Calculated properties

Compound, Symmetry, Functional, Remark, Result
triclinic BaCuF8Pd2, "P-1, no. 2", DFT-r2SCAN, -, C45 0.9 GPa; C46 -6.4 GPa; C56 -3.7 GPa
rhombohedral AgAuF2, "R-3m, no. 166", DFT-r2SCAN, -, C11 53.3 GPa; C12 43.7 GPa; C13 78.6 GPa; C33 270 GPa; C44 0.0 GPa; C14 -0.3 GPa
monoclinic C2CoPr, "Cc, no. 9", DFT-r2SCAN, -, C44 71.5 GPa; C55 69.9 GPa; C66 91.3 GPa; C15 0.4 GPa; C25 2.1 GPa; C35 0.9 GPa
ZrTiAg4, P4/mmm, DFT-r2SCAN, elastically unstable, C11 127 GPa; C12 131 GPa; C13 93.6 GPa; C33 173 GPa; C44 61.5 GPa; C66 95.2 GPa
monoclinic C10H15N3O4, "Pc, no. 7", r2SCAN+rVV10, -, C11 29.6 GPa; C12 12.7 GPa; C13 15.7 GPa; C22 17.0 GPa; C23 11.4 GPa; C33 20.2 GPa
monoclinic Ni2Y2Zr3, "C2/m, no. 12", DFT-r2SCAN, -, C11 113 GPa; C12 55.6 GPa; C13 61.6 GPa; C22 128 GPa; C23 59.2 GPa; C33 111 GPa
BaMn2O(PO4)2, C2, r2SCAN+U, -, C11 179 GPa; C12 56.4 GPa; C13 68.5 GPa; C22 106 GPa; C23 40.9 GPa; C33 63.5 GPa
orthorhombic InPd3Sr4, "Pmm2, no. 25", DFT-r2SCAN, -, C44 13.4 GPa; C55 19.3 GPa; C66 19.9 GPa
orthorhombic AgMnS4Zr, "Imma, no. 74", DFT-r2SCAN, -, C11 98.8 GPa; C12 44.3 GPa; C13 57.1 GPa; C22 134 GPa; C23 57.8 GPa; C33 81.4 GPa
hexagonal CCrGaNb, "P-6m2, no. 187", DFT-r2SCAN, -, C11 277 GPa; C12 131 GPa; C13 112 GPa; C33 287 GPa; C44 108 GPa
monoclinic Cd2HgS3, "Cc, no. 9", r2SCAN+rVV10, -, C46 -7.2 GPa
SnBi, P4/nmm, r2SCAN+rVV10, elastically unstable, C11 56.6 GPa; C12 61.5 GPa; C13 23.0 GPa; C33 32.6 GPa; C44 20.6 GPa; C66 20.0 GPa
sanguite (potassium trichlorocuprate(II)), "P21/c, no. 14", DFT-r2SCAN, -, C46 3.7 GPa
monoclinic GaMn4V, "C2/m, no. 12", DFT-r2SCAN, -, C44 103 GPa; C55 75.1 GPa; C66 99.7 GPa; C15 -31.3 GPa; C25 6.9 GPa; C35 25.3 GPa
LiFeGe2O6, C2/c, r2SCAN+U, -, C44 71.1 GPa; C55 38.1 GPa; C66 56.9 GPa; C15 41.4 GPa; C25 29.1 GPa; C35 15.8 GPa
monoclinic Se6Ta2Zr, "C2/m, no. 12", r2SCAN+rVV10, -, C11 44.7 GPa; C12 19.0 GPa; C13 25.3 GPa; C22 140 GPa; C23 21.7 GPa; C33 109 GPa
orthorhombic AlAuCaMg, "Cmc21, no. 36", DFT-r2SCAN, -, C44 21.2 GPa; C55 55.1 GPa; C66 32.8 GPa
rhombohedral Hf3MnSe6, "R-3, no. 148", DFT-r2SCAN, -, C11 125 GPa; C12 28.7 GPa; C13 29.4 GPa; C33 77.0 GPa; C44 31.8 GPa; C14 0.0 GPa
monoclinic HfO5SrV, "C2/c, no. 15", r2SCAN+U, elastically unstable, C46 34.9 GPa
hexagonal Ni3Sc2Zn, "P63/mmc, no. 194", DFT-r2SCAN, -, C11 238 GPa; C12 73.3 GPa; C13 93.9 GPa; C33 240 GPa; C44 36.5 GPa
CuPdIrS4, Imma, DFT-r2SCAN, -, C44 50.8 GPa; C55 48.8 GPa; C66 43.5 GPa
tetragonal ScSi2Y2, "P4/mbm, no. 127", DFT-r2SCAN, -, C11 173 GPa; C12 39.2 GPa; C13 51.3 GPa; C33 147 GPa; C44 81.7 GPa; C66 56.0 GPa
orthorhombic La4O9Zn3, "Pnma, no. 62", DFT-r2SCAN, -, C11 161 GPa; C12 56.5 GPa; C13 78.2 GPa; C22 161 GPa; C23 100 GPa; C33 192 GPa
hexagonal Hf9SeW4, "P63/mmc, no. 194", DFT-r2SCAN, -, C11 201 GPa; C12 99.7 GPa; C13 106 GPa; C33 253 GPa; C44 80.7 GPa